First-principles data

Calculations on NbMo3WAl in Cm, no. 8 with HSE12s yield a unit cell volume of 189.0 Å³ and a number of formula units Z of 2.
Calculations on Ti8NiCu3 in P4/mmm, no. 123 with PET-OMat-S (machine-learned potential) yield a volume of the unit cell (Z = 1) of 182.7 Å³.
With PBE, we obtain for TiNbRe2 in C2/m, no. 12 a volume of the conventional unit cell (8 atoms) of 126.7 Å³ and a volume per atom of 15.84 Å³.
Calculations on double perovskite Ba2MgMoO6 with r²SCAN yield a unit cell volume of 531.1 Å³ and a number of atoms in the cell of 40.
With r²SCAN, we obtain for HfZrTi2Ge2Si6 in C2, no. 5 a cell volume of 375.1 Å³, a number of formula units Z of 2 and a volume per atom of 15.63 Å³.
With LDA, we obtain for Pb2SnSeTe2 in Imm2, no. 44 a unit-cell volume (Z = 2) of 358.3 Å³.
Calculations on VNb2CN2 in I4/mmm, no. 139 with PBEsol yield a conventional cell volume (Z = 2) of 121.6 Å³.
With r²SCAN+rVV10, we obtain for YGaF6 in R-3, no. 148 a volume of the conventional unit cell (hexagonal axes) of 327.4 Å³ and a number of atoms in the cell of 24.
Calculations on TaZn2Si in P4/mmm, no. 123 with PBEsol yield a cell volume of 57.34 Å³ and a number of formula units Z of 1.
Calculations on trippkeite CuAs2O4 with r²SCAN yield a unit cell volume (Z = 4) of 418.0 Å³.
With PET-OMAD-S (machine-learned potential), we obtain for ordered Zr0.5Ti0.5O2 in Cm, no. 8 a unit-cell volume of 319.3 Å³ and a number of atoms in the cell of 24.
Calculations on Si3GeO8 in P-4m2, no. 115 with PBEsol yield a unit cell volume of 215.9 Å³ and a number of formula units Z of 1.
Calculations on RbSr2BiO5 in Immm, no. 71 with r²SCAN yield a volume of the conventional unit cell of 312.2 Å³, a number of formula units Z of 2 and a volume per atom of 17.34 Å³.
With r²SCAN, we obtain for PbZnSnSe4 in I-4, no. 82 a conventional cell volume of 440.9 Å³ and a number of formula units Z of 2.
With LDA, we obtain for CuPt-ordered InAlP2 in R3m a unit cell volume (hexagonal axes) of 268.1 Å³ and a number of atoms in the cell of 12.
With PBE, we obtain for ZrCu2Zn in Fm-3m, no. 225 a volume of the conventional unit cell of 240.6 Å³ and a number of atoms in the cell of 16.
With PET-OMat-S (machine-learned potential), we obtain for GaScO3 in R-3, no. 148 a cell volume (hexagonal axes, 30 atoms) of 330.5 Å³ and a volume per atom of 11.02 Å³.
Calculations on LiF in Fm-3m, no. 225 with r²SCAN yield a volume of the unit cell (8 atoms) of 62.79 Å³.
With r²SCAN+rVV10, we obtain for BiMn4Se8 in R-3m a cell volume (hexagonal axes) of 941.8 Å³, a number of atoms in the cell of 39 and a volume per atom of 24.15 Å³.
Calculations on Zr4CN3 in Pm-3m, no. 221 with PET-OMAD-S (machine-learned potential) yield a cell volume of 96.08 Å³ and a number of atoms in the cell of 8.
Calculations on CsRhS2 in R-3m, no. 166 with r²SCAN yield a conventional cell volume (hexagonal axes) of 269.3 Å³, a number of atoms in the cell of 12 and a volume per atom of 22.44 Å³.
Calculations on Ca3Mn4Bi4Te in R-3m, no. 166 with r²SCAN+rVV10 yield a unit-cell volume (hexagonal axes) of 1023 Å³, a number of atoms in the cell of 36 and a volume per atom of 28.41 Å³.
Calculations on USi2 in I41/amd with vdW-DF-cx yield a cell volume of 212.2 Å³ and a number of atoms in the cell of 12.
With PET-MAD-S 1.6 (machine-learned potential), we obtain for PbGe11 in P3m1 a unit cell volume (12 atoms) of 294.4 Å³.